{"compound": "Zr2TcIn", "space_group": "P4/mmm", "method": "DFT (r2SCAN)", "electrical resistivity of a square nanowire 8 nm wide at 300 K (r2SCAN, with any SOC correction) [μΩ-cm]": 64.4, "Drude relaxation time at 300 K (r2SCAN, with any spin-orbit correction) [fs]": 22.6, "phonon-limited resistivity at 77 K from the Ziman formula (r2SCAN, including any spin-orbit correction) [μΩ-cm]": 5.15, "Drude plasma frequency from r2SCAN, SOC-corrected where applicable [eV]": 2.58, "relative increase in electron-phonon resistivity with temperature at 300 K in r²SCAN (spin-orbit correction included, if any) [% per K]": 0.361, "ρ_max/ρ_min over crystal directions": 1.13}
{"compound": "YB2C2", "space_group": "I4/mcm, tetragonal", "system": "spin-orbit: if heavy", "method": "DFT (r2SCAN)", "electrical resistivity of a square nanowire 8 nm wide at 300 K (r2SCAN, with any SOC correction) [μΩ-cm]": 33.7}